Computed values

Formula & Symmetry & Theory & Remark & n-type doping limit below the CBM [eV] \\
\hline
triclinic C$_{13}$H$_{8}$AgF$_{3}$N$_{2}$O$_{3}$S$_{2}$ & P$\bar{1}$ & r²SCAN+rVV10 with HSE06 band edges & only lower bounds & 1.39 \\